DFT results

[r2SCAN meta-GGA] monoclinic HfNiSi₃ [P2/m, #10], biaxial ε∥ = +1.6%, (100) plane: maximum first-shell bond length around nickel = 2.234 angstrom, perpendicular strain ε⊥ along the (100) normal = -1.051 %
[r2SCAN meta-GGA] monoclinic NiSe₂ [C2/m, #12], biaxial ε∥ = +1.2%, (001) plane: maximum first-shell bond length around nickel = 2.536 angstrom, perpendicular strain ε⊥ along the (001) normal = -1.215 %